* Sb<sub>2</sub>S<sub>3</sub> [C2/m], antisite sulfur on the antimony sublattice (S<sub>Sb</sub>), 4i position, fractional coordinates 0.13, 0, 0.49: r²SCAN+rVV10 with HSE06 band edges ZPL for capture of a valence-band hole (initial charge state 0) 0.81 eV, structural relaxation energy after a defect of charge 0 captures a hole 0.69 eV, average phonon energy for hole capture in charge state 0 9 meV, lower-bound estimate of the Huang–Rhys parameter S for hole trapping in charge state 0 75.9, classical activation barrier to radiationless hole capture at a centre of charge 0 0.01 eV
* LaV<sub>3</sub>O<sub>9</sub> [P2<sub>1</sub>/m], oxygen monovacancy (v<sub>O</sub>), Wyckoff 2e, x = 0.07, y = 0.25, z = 0.35: r²SCAN with HSE06 band edges (remark: further charges may be stable) ZPL for capture of a valence-band hole (initial charge state +1) 2.49 eV, structural relaxation energy after a defect of charge +1 captures a hole 1.06 eV, average phonon energy for hole capture in charge state +1 65 meV, lower-bound estimate of the Huang–Rhys parameter S for hole trapping in charge state +1 16.5, classical activation barrier to radiationless hole capture at a centre of charge +1 0.48 eV, emission peak energy for radiative hole capture in charge state +1 1.42 eV
* KZn4P3 [R-3m], Ni on Zn's site, site 6c at 0 0 0.2: r²SCAN with HSE06 band edges ZPL for capture of a valence-band hole (initial charge state -2) 0.83 eV, structural relaxation energy after a defect of charge -2 captures a hole 0.30 eV, average phonon energy for hole capture in charge state -2 25 meV, lower-bound estimate of the Huang–Rhys parameter S for hole trapping in charge state -2 12.4, classical activation barrier to radiationless hole capture at a centre of charge -2 0.22 eV, emission peak energy for radiative hole capture in charge state -2 0.52 eV
* NaPbB<sub>5</sub>O<sub>9</sub> [P2<sub>1</sub>/c], nitrogen on the oxygen site (N<sub>O</sub>), Wyckoff 4e, x = 0.43, y = 0.63, z = 0.73: r²SCAN with HSE06 band edges E<sub>ZPL</sub> (electron capture, initial charge 0) 4.31 eV, relaxation energy E<sub>rel</sub> (electron capture, initial charge 0) 1.19 eV, mean energy of the phonons coupled to electron capture by a center of charge 0 99 meV, classical ΔE<sub>b</sub> for nonradiative electron capture at charge 0 2.05 eV, E<sub>em</sub> (radiative e⁻ capture, initial charge 0) 3.12 eV, luminescence band width at 300 K for capture of an electron by the defect with charge 0 0.83 eV